Simulation summary

Crystal & Symmetry & Case & experiment & Method & Result \\
\hline
Sc$_{6}$Mg$_{2}$C & Fm$\bar{3}$m, #225 & - & - & PBEsol & lowest optical phonon at the zone centre (negative if imaginary) 55.70 cm⁻¹ \\
Al$_{4}$Co$_{6}$NbTa & I4/mmm, #139 & -0.75% (001) biaxial strain & - & PBEsol & lowest optical phonon at the zone centre (negative if imaginary) 104.2 cm⁻¹ \\
OsRbF$_{6}$ & R$\bar{3}$, #148 & lattice parameters set to KOsF$_{6}$ values & - & PBEsol & lowest optical phonon at the zone centre (negative if imaginary) 71.59 cm⁻¹ \\
ScYF$_{6}$ & Fm$\bar{3}$m, #225 & - & - & PBEsol & lowest optical phonon at the zone centre (negative if imaginary) 30.87 cm⁻¹; mean electronic relative permittivity 2.101; long-wavelength refractive index (mean over directions) 1.450; birefringence (extraordinary less ordinary index) 0.000 \\
AuGaIn$_{2}$O$_{6}$ & P$\bar{1}$, #2 & - & - & MACE-MPA-0 (machine-learned potential) & lowest optical phonon at the zone centre (negative if imaginary) 61.49 cm⁻¹ \\
Hg$_{2}$Cd$_{4}$S$_{3}$TeSe$_{2}$ & Cm, #8 & - & - & Stillinger-Weber (force field) & lowest optical phonon at the zone centre (negative if imaginary) 52.16 cm⁻¹ \\
Ce$_{2}$S$_{2}$Te & P$\bar{3}$m1, #164 & - & - & PET-OMat-S (machine-learned potential) & lowest optical phonon at the zone centre (negative if imaginary) 68.95 cm⁻¹ \\
wurtzite SiC & - & - & SiC (4H, P63mc): thermal conductivity 4.9 W/(cm K) (300 K); SiC (6H, P63mc): thermal conductivity 4.9 W/(cm K), or 490 W/(m K) (single crystal, in the basal plane, 300 K, n-type, N impurity 1e17 per cm3, longitudinal heat flow), thermal conductivity 273 W/(m K) (single crystal, along c, 300 K, semi-insulating) & PBEsol & lowest optical phonon at the zone centre (negative if imaginary) 253.3 cm⁻¹; mean lattice thermal conductivity at 300 K 500.8 W/(m K); lattice thermal conductivity across the c axis at 300 K 522.9 W/(m K); lattice thermal conductivity along the c axis at 300 K 456.5 W/(m K); mean lattice thermal conductivity at 300 K with a single isotope of each element 566.5 W/(m K) \\